According to r²SCAN+rVV10 and r²SCAN, PdSnS3 (C2/m) has a mean longitudinal polar phonon of 29 meV.

At the r²SCAN with HSE06 band edges level, a Re3Ta/a-ZrO2 gate stack (remark: a learned potential made the glass; doubtful) shows a hole barrier of 3.804 eV.

According to r²SCAN+rVV10, Sr3Au2Bi2 (C2/m) has a wavelength (dip in reflectance) of 660 nm and a reflectance (dip in reflectance) of 33 %.

According to r²SCAN + spin-orbit coupling, FrHBrCl (Pm) has a valence spin splitting of 1 meV and a conduction spin splitting of 0.00 meV.

According to r²SCAN+rVV10, K4ZnP2 (R-3m) has a formation energy of -0.5 eV/atom.

At the r²SCAN+U+rVV10 shifted to the HSE06 gap level, MnInF3 (P-1) shows a refractive index at 589 nm (nearly perpendicular to the bc plane) of 1.90, a refractive index at 589 nm (at 24° from c) of 2.00 and a refractive index at 589 nm (at 14° from b) of 2.84.

According to MACE-MPA-0 (machine-learned potential), Ge2C (No. 119) has a lowest optical phonon at the zone centre (negative if imaginary) of 88.98 cm⁻¹.

As measured, the interface of Ge with CuGaSe2 has a valence band offset of 0.62 eV (in size, amorphous Ge on fractured CuGaSe2, staggered gaps, photoemission). According to r²SCAN+rVV10 with dielectric-dependent hybrid r²SCAN band edges, I-42d CuGaSe2(110) on Fd-3m Ge(110) has a valence offset (film less substrate) of -0.76 eV.

According to r2SCAN, the (11-22) surface of CaSi10N14 (P3m1) (remark: may be polar) has a surface energy of 2.1 J/m2.

According to r²SCAN+rVV10, C17H13NO4 (No. 4) has an energy above hull of 190 meV/atom, a cohesive energy of 5.31 eV/atom and a density of 1.49 g/cm³.

According to r²SCAN+rVV10, the cubic Mg3P2 (100)/tetragonal BaO2 (001) interface has a work of separation of 0.530 J/m², a shortest distance across of 1.90 Å and an interface dipole of 0.539 eV.

At the BEEF-vdW level, a neutral vacancy on the Pu sublattice in plutonium triiodide (PuI3) (No. 63) (24-atom cell) shows a net spin moment of the cell of 22.12 μB and a largest spin moment on one atom of 5.106 μB.

At the r²SCAN+rVV10 level, NaAgInCl6 (P312) shows a nearest neighbours (In–Cl) of 2.53 Å, a nearest neighbours (Ag–Cl) of 2.59 Å and a nearest neighbours (Na–Cl) of 2.78 Å.

At the HSE06 level, KRb3Pd2H4 (Amm2) shows a volume of 24 Å³/atom.

According to r²SCAN+U shifted to the HSE06 gap, Ni2InSbO6 (No. 146) has a refractive index at long wavelengths of 2.03, an electronic permittivity of 4.14, a refractive index at 589 nm of 2.09, a birefringence at long wavelengths of 0.026, a birefringence at 589 nm of 0.027 and a Abbe number of 26.

At the r2SCAN level, Mg2Ag2In (No. 15) shows an absorption of a small sphere in water (400 to 700 nm) of 9.0 μm²/μm³ and an absorption of a small sphere in water (700 to 1350 nm) of 4.0 μm²/μm³.

At the r2SCAN level, Al3NbO6 (No. 12) (no spin) shows a density of 4.38 g/cm³ and a cohesive energy of 6.49 eV/atom.

At the r²SCAN+rVV10 level, the cubic InP (100)/tetragonal InGaAs2 (001) [zincblende (100)] interface, fit 4 shows a shortest distance across of 2.41 Å.

At the r²SCAN+rVV10 level, CsRb2I2Br (No. 139) shows an energy above hull of 24 meV/atom, a cohesive energy of 2.95 eV/atom, a density of 3.67 g/cm³ and a formation energy with spin-orbit coupling of -1.798 eV/atom.

At the r2SCAN level, Mg2Rh4InSn (P4/mmm) shows a volume of 16 Å³/atom.

At the PBEsol level, Co3Ni3Ge2Si4 (Pm) (at 4 GPa) shows a volume of 11 Å³/atom.

At the r2SCAN level, MgPtO3 (No. 161) shows a lattice constant a of 5.150 Å and a lattice constant c of 13.74 Å.

At the r2SCAN level, CaMgAu4Sn2 (No. 166) shows a mean Bader basin volume (Ca) of 13.7 Å³, a mean Bader basin volume (Mg) of 5.7 Å³, a mean Bader basin volume (Au) of 26.4 Å³ and a mean Bader basin volume (Sn) of 21.7 Å³.

According to r2SCAN, Sm2Pt6P3 (I41/amd) has a mean interband ε2 from 800 to 2500 nm of 27.